Task: estimate the r2SCAN+U fit to orders, Monte Carlo result for manganese iron fluoride (MnFeF6) [C2/c] (transition: Néel).
Answer: Néel temperature by the fit to orders 171 K